First-principles data

| Formula | Symmetry | Theory | Result |
|---|---|---|---|
| LuTc4Ge2 | Cmmm | r2SCAN meta-GGA | Ge 4s electron count per atom (filled states) 1.3; barycentre of the filled part of the Ge 4s band referenced to the Fermi energy -9.35 eV; Ge 4p electron count per atom (filled states) 3.0; barycentre of the filled part of the Ge 4p band referenced to the Fermi energy -3.48 eV |
| tetragonal Pd3ScLa2Ge4 | P-4m2 | r2SCAN meta-GGA | La 5d electron count per atom (filled states) 2.0; barycentre of the filled part of the La 5d band referenced to the Fermi energy -2.41 eV; La 4f electron count per atom (filled states) 0.2; barycentre of the filled part of the La 4f band referenced to the Fermi energy -1.58 eV; Sc 3d electron count per atom (filled states) 1.7; barycentre of the filled part of the Sc 3d band referenced to the Fermi energy -1.71 eV |